r²SCAN run on Sr2Cu2Sn (C2/c) finished: interband contribution to ε2 at 3 eV = 7.7, interband contribution to ε2 at 5 eV = 5.5
r²SCAN run on TmCoGa5 (P4/mmm), (001) slab, spin polarisation off finished: specific surface energy = 1.21 J m⁻²
r2SCAN+rVV10 run on melt-quenched amorphous Ge28Se49Si23 (remark: a learned potential made the glass; this method failed its lab check; its conductivities tend to be low) finished: kAF (T = 300 K) = 0.180 W/(m·K), heat diffusivity at 300 K = 0.131 mm²/s
r2SCAN+U run on CaCoRuO6 (P312) finished: Co–O nearest-neighbor distance = 1.86 Å, Ru–O nearest-neighbor distance = 1.88 Å, Ca–O nearest-neighbor distance = 2.38 Å
r2SCAN+rVV10 run on SrBiS2F (P4/nmm) (remark: has imaginary modes; without LO-TO splitting) finished: highest optical phonon frequency at Γ = 381 1/cm
r2SCAN with spin–orbit coupling run on ThNI (P4/nmm), n-type carriers finished: S (300 K, doping 1e+18 cm⁻³) = -502 μV/K, S (300 K, doping 1e+19 cm⁻³) = -307 μV/K, S (300 K, doping 1e+20 cm⁻³) = -128 μV/K, S (300 K, doping 1e+21 cm⁻³) = -25 μV/K
r²SCAN run on Y4Cu3O4S4 (I-42m) finished: magnetic moment per atom = 0.00 μ_B/atom
HSE run on Ba4Pd2HfO8 (Immm) finished: E_f = -2.40 eV/atom